Calculated properties

Calculations on Ca4 Ni1 O6 [No. 167] with r2SCAN+U yield a clamped-ion dielectric permittivity ε(∞) of 4.96, an ionic permittivity of 10.8, a n of 2.23, a double refraction of 0.046, a sub-gap reflectivity R of 0.145 and an α_el of 18.0 Å³ per formula unit.
With r2SCANh, we obtain for Cs1 Nb1 O13 Ti3 Zr2 [No. 2] a clamped-ion dielectric permittivity ε(∞) of 3.29, a lowest zone-centre optical mode frequency of 17 cm^-1 and an ω_max(Γ) with LO–TO splitting of 980 cm^-1.